DFT (r2SCAN) run on AlZn3Ba3 (Cmcm, No. 63) finished: ΔEf = -0.21 eV atom⁻¹
DFT (r2SCAN) run on Co2Ca4SrN4 (P4/ncc, No. 130) finished: in-plane electron effective mass m*ab = 1.3 m0, c-axis electron effective mass = 2.2 m0
DFT (r2SCAN) run on Hf2Al3 (Fdd2) finished: perceptual lightness L* = 77, CIE 1976 a* coordinate = 1, color parameter b* = 3, chroma C* = 3
DFT (r2SCAN) run on UMg2Na3S6 (C2/m, No. 12) finished: elastic modulus c46 = 4.4 GPa
r2SCAN with HSE06 band edges run on anosovite-type Ta3N5, Y-for-Ta substitution, 4c lattice site at (0, 0.2, 0.25) in reduced coordinates (remark: further charges may be stable) finished: trap level Et − Ev (+4/+3) = 0.19 eV, trap depth Ec − Et (+4/+3) = 2.05 eV
DFT-PBEsol run on TcRb3H6 (Fm-3m, No. 225) finished: bulk elastic modulus = 23 GPa
r2SCAN+rVV10 run on NF3(221) slab (P213, No. 198) finished: specific surface energy = 0.06 J/m²
r2SCAN+rVV10 run on C14H14OSe (P-1, No. 2) finished: elastic modulus c45 = -0.8 GPa, elastic modulus c46 = 0.3 GPa, elastic modulus c56 = -2.1 GPa
DFT (r2SCAN) run on HfNiF6 (R-3, No. 148) finished: modulus of rigidity (G) = 27 GPa, Young's modulus = 51 GPa
r2SCAN+rVV10 run on C15H13ClO4 (P-1, No. 2) finished: effective mass of electrons = 5.40 m0
DFT (r2SCAN) run on PdLa(010) slab (Cmcm, No. 63), La-terminated, with Pd beneath finished: out-of-plane displacement of outer lanthanum atoms (positive away from the slab centre) = -0.03 Å
DFT (LDA) run on MnSbS2Br (C2/m), -2% biaxial strain in the (001) plane finished: theoretical band gap Eg = 0.26 eV
r2SCAN+rVV10 run on PuTh2Rb3Se6 (C2/m, No. 12) finished: V/N = 31.8 Å^3/atom
PBEsol, at the ground state's structure run on monoclinic La2SiO5 finished: estimated EC − E_5d(Ce³⁺) = 0.47 eV
DFT (r2SCAN) run on SnTi2ScN (P4/mmm, No. 123) finished: DOS(EF) = 0.77 per eV per atom
DFT (r2SCAN) run on Ag5Pd2Ca4 (P2/m, No. 10) finished: elastic modulus c46 = 1.9 GPa
DFT (r2SCAN) run on ScTaW2C4 (Pnnm) finished: V/N = 10.8 Å^3/atom
DFT (r2SCAN) run on Pd14MnTa (P4/mmm, No. 123) finished: tantalum site moment = -0.07 μ_B, manganese site moment = 4.18 μ_B
r2SCAN shifted to the HSE06 gap run on Mo4Gd2O15 (P-1, No. 2) finished: long-wavelength limit of the optical refractive index n∞ = 2.06, high-frequency dielectric constant = 4.24, optical constant n at 589 nm = 2.12, Δn (long-wavelength limit) = 0.057, double refraction for 589 nm light = 0.064, νd = 23
r2SCAN+rVV10 run on C10H8O2 (P-1, No. 2) finished: ΔEf = -0.07 eV atom⁻¹
DFT (r2SCAN) run on SnGaV2 (P4/mmm, No. 123) finished: max. atomic moment = 2.43 μ_B, energy of the lowest non-ferromagnetic order relative to the ferromagnetic state = -289 meV per magnetic atom
DFT (r2SCAN) run on Mg3Ni4Ga2 (C2/m) finished: reflectance at 450 nm = 44 %, reflectance at 550 nm = 56 %, reflectance at 633 nm = 61 %, reflectance at 650 nm = 62 %
r2SCAN+rVV10 with HSE06 band edges run on cubic SrSe (100) with a tetragonal Pt2Si (100) overlayer (remark: this method failed a lab check: a barrier's change between two metals on one substrate) finished: electron Schottky barrier = 1.23 eV, hole Schottky barrier = 1.71 eV
DFT (r2SCAN) run on ScMn2Pt9 (P4/mmm) finished: Sc 3d PDOS per atom integrated over occupied states = 1.9, centre of gravity of the occupied Sc 3d states with respect to the Fermi energy = -3.20 eV, Mn 3d PDOS per atom integrated over occupied states = 5.5, centre of gravity of the occupied Mn 3d states with respect to the Fermi energy = -2.90 eV, Pt 5d PDOS per atom integrated over occupied states = 9.0, centre of gravity of the occupied Pt 5d states with respect to the Fermi energy = -3.45 eV
r2SCAN+rVV10 run on MnBi2K3Se6 (C2/m, No. 12) finished: magnitude of the Mn spin magnetic moment with spin-orbit coupling = 3.96 μ_B, total spin magnetization with SOC = 4.00 μB per formula unit
hybrid DFT (HSE06) run on SrCrSn2F8 (Pmmm) finished: theoretical band gap Eg = 3.65 eV
DFT (r2SCAN) run on GaHfSc2 (P4/mmm, No. 123) finished: V/N = 21.0 Å^3/atom
MACE-MPA-0 (machine-learned potential) run on HfSc2MgO6 (R3, No. 146) finished: V/N = 11.9 Å^3/atom
hybrid DFT (HSE06) run on gamma-PdCl2 finished: theoretical band gap Eg = 2.02 eV
r2SCAN + SOC run on SnBa3O5 (I4/mcm, No. 140), holes finished: S at carrier concentration 1e+18 cm⁻³ and T = 300 K = 739 μV/K, S at carrier concentration 1e+19 cm⁻³ and T = 300 K = 541 μV/K, S at carrier concentration 1e+20 cm⁻³ and T = 300 K = 345 μV/K, S at carrier concentration 1e+21 cm⁻³ and T = 300 K = 158 μV/K
r2SCAN+U run on Cu3V2F12·12H2O (P-1) finished: elastic modulus c45 = -1.9 GPa, elastic modulus c46 = -0.8 GPa, elastic modulus c56 = 1.7 GPa
r2SCAN+rVV10 run on Rb2P2S6 (Immm, No. 71) finished: V/N = 26.7 Å^3/atom